1. rock-salt cadmium oxide, ε_biax = -1% in the (110) plane: HSE06 calculated smallest direct gap 2.261 eV, energy relative to the unstrained cell 1.791 meV/atom, mean in-plane stress, positive in tension -2.211 GPa; vs lab value: unstrained CdO (rocksalt, Fm-3m): smallest direct gap = 2.35 eV (direct optical gap)
2. Ga3BN2P2 in P-4m2: PBEsol calculated smallest direct gap 0.189 eV
3. KAgSe in P4/nmm, (100) surface, 4.4 Å film: HSE06 calculated smallest direct gap 1.332 eV
4. CsScGeBr6 in P312, +3% shear strain between [11-20] and [0001]: HSE06 calculated smallest direct gap 3.919 eV
5. NaLiZnO2 in P3m1, no. 156: SCAN+rVV10 calculated smallest direct gap 2.278 eV
6. NaGaSTe in Cc, no. 9, at the lattice parameters of AgGaSTe: RS-DDH calculated smallest direct gap 2.922 eV
7. In2GaAlTe4 in I-42m, no. 121, (100) surface, slab thickness = 4.1 Å: N12 calculated smallest direct gap 0.661 eV
8. Ba3BrCl5 in Amm2, no. 38: HSE06 calculated smallest direct gap 5.737 eV